Computed values

NbIrCo2 (P4/mmm) by DFT (PBE) → lowest ω_opt(Γ) (< 0 if imaginary) 144.1 cm⁻¹